DFT (PBEsol) run on KV5Se8 [C2/m] finished: maximum magnetic moment on an individual atom = 0.80 μB, net magnetization = 0.00 T, abs((N_↑ − N_↓)/(N_↑ + N_↓)) at E_F = 0.0 %